{"compound": "Al7InP2As2Sb4", "space_group": "Cm", "method": "GGA-PBEsol", "conventional cell volume [Å³]": 825.6, "number of atoms in the cell": 32}
{"compound": "cubic Ba6 O8 Th1", "space_group": "Fm-3m, no. 225", "method": "HSE", "conventional cell volume [Å³]": 1317, "number of atoms in the cell": 60}
{"compound": "Ge", "space_group": "Ia-3", "method": "GFN1-xTB (tight binding)", "conventional cell volume [Å³]": 361.2, "number of atoms in the cell": 16}
{"compound": "Ba3N2", "space_group": "R-3m", "method": "rev-vdW-DF2", "conventional cell volume (hexagonal axes) [Å³]": 430.2, "number of formula units Z": 3, "volume per atom [Å³]": 28.68}